## Cu3Au3Al2 (Pmmm)
r2SCAN results
E$_{hull}$: 38 meV/atom
cohesive energy of the solid: 3.86 eV/atom
density of states at the Fermi energy: 0.27 per eV per atom
bare electronic specific heat coefficient γ: 5.04 mJ/(mol K²)
crystallographic density D$_{x}$: 11.98 g cm⁻³
formation energy with SOC: -0.232 eV/atom

## hexagonal VP (P-6m2, no. 187)
PBEsol results
linear CTE α$_{avg}$ (300 K): 6.753 10⁻⁶/K
mode-averaged Grüneisen parameter at T = 300 K: 1.349
C$_{p}$ at 300 K: 42.10 J/(mol K)
standard entropy at 298.15 K: 37.04 J/(mol K)

## Ba2SnBr (C2/m)
r²SCAN+rVV10 results
E$_{hull}$: 70 meV/atom
cohesive energy of the solid: 3.76 eV/atom
density of states at the Fermi energy: 0.08 per eV per atom
bare electronic specific heat coefficient γ: 0.72 mJ/(mol K²)
crystallographic density D$_{x}$: 4.98 g cm⁻³
formation energy with SOC: -1.411 eV/atom

## hexagonal Ni$_{6}$LaSi$_{4}$ (P-6m2, no. 187)
r2SCAN results
E$_{hull}$: 49 meV/atom
cohesive energy of the solid: 5.20 eV/atom
density of states at the Fermi energy: 0.54 per eV per atom
bare electronic specific heat coefficient γ: 14.1 mJ/(mol K²)
crystallographic density D$_{x}$: 7.01 g cm⁻³